formula, space group, case, theory, result
BaY2Te4, "Pnma, No. 62", at 600 kelvin, r2SCAN+rVV10, median speed of the phonons responsible for heat conduction along the easiest heat-flow direction 1.2 km/s; median heat-carrier lifetime in the most thermally conductive direction 5.4 ps
Li6Yb(BO3)3, "P21/c, No. 14", -, r2SCAN meta-GGA, saturation magnetization 0.063 T
Y2Ti2O5S2, I4/mmm, at 300 K, r2SCAN meta-GGA, phonon thermal conductivity (κph) 7.2 W/(m K); phonon thermal conductivity of the isotopically pure crystal 7.2 W/(m K); phonon thermal conductivity for a grain size of 100 nm 5.1 W/(m K); lattice thermal diffusivity αL 3.2 mm²/s; ρc_v 2.26 MJ/(m³ K); Cv-weighted anharmonic phonon linewidth as % of frequency 2.8
V12PdGe3, "Pmmm, No. 47", -, r2SCAN meta-GGA, volume 13 Å³ per atom
M'-type YTaO4, -, "vanadium substituting for Ta, on 1 of 4 sublattice sites", HSE06 hybrid DFT, lattice parameter a 5.067 angstrom; unit-cell parameter b 5.447 angstrom; unit-cell parameter c 5.269 angstrom; average nearest-neighbor distance at the 6-coordinate dopant site 1.943 angstrom; per-atom volume change ΔV/V0 -1.781 %
Hf4Sn2CN, P-3m1, -, r2SCAN meta-GGA, unscreened free-electron (Drude) plasma energy 5.25 eV; lowest bare plasma energy over all polarisations 2.99 eV; ħω of the lowest plasmon 16.90 eV; solar-weighted absorptance of an optically thick sample 42 %; light transmittance τv of a 10 nm layer 27 %; width of the hyperbolic region 0.00 eV
C20H16MnN6O10, "P-1, No. 2", -, r2SCAN + SOC, spin contribution to the magnetization 0.12 T
Pd6Sb2P(10-10) surface, "P-62m, No. 189", thickness t = 12.0 Å, r2SCAN meta-GGA, workfunction 4.7 eV
Ag3SnCl7, "Cm, No. 8", -, r2SCAN+rVV10 shifted to the HSE06 gap, principal index of refraction at λ = 589 nm with vibration direction 35° from c 2.05; b-axis refractive index at 589 nm 2.09; refractive index at 589 nm for light polarized at 20° to a 2.12
Cd2GeTe4, "I-4, No. 82", neutral Vac(Ge), r2SCAN+rVV10, change in net magnetic moment per vacancy 0.00 μB
VW4Mo3, "Immm, No. 71", -, r2SCAN meta-GGA, "CIELAB lightness 80; CIELAB a* 3; CIELAB b* (+ yellow, − blue) 1; metric chroma C*ab 3"
Ni3Ir2Ga3, "Cmmm, No. 65", -, r2SCAN meta-GGA, calculated bandgap energy 0.0 eV